First-principles data

MgSn2Se3 [C2/c]; HSE06; energy relative to the Immm order: 1.648 meV/atom